Calculations on conduction electrons in Ba2SiSe4 in No. 11 with r2SCAN with spin–orbit coupling yield a highest power factor over relaxation time (300 K) of 9.1 ×10¹⁰ W/(m K² s), a highest power factor over relaxation time (600 K) of 21 ×10¹⁰ W/(m K² s) and a highest power factor over relaxation time (900 K) of 33 ×10¹⁰ W/(m K² s).

With r2SCAN meta-GGA, we obtain for CuBaN in No. 15 an interband ε2 (3 eV) of 5.4 and an interband ε2 (5 eV) of 5.2.

Calculations on O vacancy in Sr6ZrO8 in Fm-3m (site 24e at 0.21 0 0) with r2SCAN with HSE06 band edges (remark: further charges may be stable) yield a zero phonon line (hole capture at charge +1) of 2.73 eV, a mean phonon energy (hole capture at charge +1) of 44 meV and an emission peak if radiative (hole capture at charge +1) of 1.79 eV.

Calculations on N_O in MoNdO4Br in No. 2 (site 2i at 0.19 0.43 0.7) with r2SCAN with HSE06 band edges (remark: further charges may be stable) yield a unpaired electrons (charge 0) of 1 and a unpaired electrons (charge -1) of 0.00.

With r2SCAN meta-GGA, we obtain for Ba8InAl2 in Immm a site moments (In) of -0.04 μB and a site moments (Al) of -0.07 μB.

With r2SCAN meta-GGA, we obtain for AuPtBa2 in No. 11 an elastic constant (C11) of 58.5 GPa, an elastic constant (C12) of 31.9 GPa, an elastic constant (C13) of 26.2 GPa, an elastic constant (C22) of 57.1 GPa, an elastic constant (C23) of 36.3 GPa and an elastic constant (C33) of 60.4 GPa.

Calculations on BeGeAsP in No. 9 with r2SCAN meta-GGA yield a highest polar longitudinal frequency of 600 cm-1.

With r2SCAN+rVV10, we obtain for La3CBi in No. 65 a mean Bader basin volume (La) of 25.8 Å³, a mean Bader basin volume (C) of 17.9 Å³ and a mean Bader basin volume (Bi) of 46.2 Å³.

Calculations on a neutral B vacancy (site 2 of 2) in GaB4P5 in Imm2 (30-atom cell, from the pure elements) with HSE06 hybrid DFT (remark: doubtful: it includes the strain energy of another functional's geometry) yield a defect formation energy of 4.49 eV.

Calculations on V6Mo3Al2Zn in Immm with MACE-MPA-0 (machine-learned potential) yield a shear modulus (Hill average) of 63.42 GPa, a Young's modulus (Hill average) of 170.5 GPa, a highest zone-centre vibration of the computed cell of 330.2 cm⁻¹, an energy of mixing from V2MoAl and V2MoZn in the Fm-3m structure of -2.121 meV/atom, a Poisson's ratio (Hill average) of 0.344 and a longitudinal speed of sound in a polycrystal of 6.171 km/s.

Calculations on the (11-20) surface of AlGaZn3Se6 in No. 146 (terminated by Zn2Se2 (out of Zn2Se3), with GaAlSe3 beneath, from the bulk band edges) with HSE06 hybrid DFT yield a surface ionization energy of 6.35 eV.

With r2SCAN+rVV10, we obtain for KSn2Br5 in I4/mcm an elastic constant (C11) of 31.5 GPa, an elastic constant (C12) of 13.3 GPa, an elastic constant (C13) of 9.7 GPa, an elastic constant (C33) of 24.6 GPa, an elastic constant (C44) of 9.3 GPa and an elastic constant (C66) of 15.5 GPa.